DFT results

ScTi$_2$V in P4/mmm / DFT-r2SCAN / interband part of Im ε(ω) at a photon energy of 0.5 eV 23 / interband part of Im ε(ω) at a photon energy of 0.75 eV 30 / interband part of Im ε(ω) at a photon energy of 1 eV 36 / interband part of Im ε(ω) at a photon energy of 1.25 eV 30 / interband part of Im ε(ω) at a photon energy of 1.5 eV 20 / interband part of Im ε(ω) at a photon energy of 2 eV 20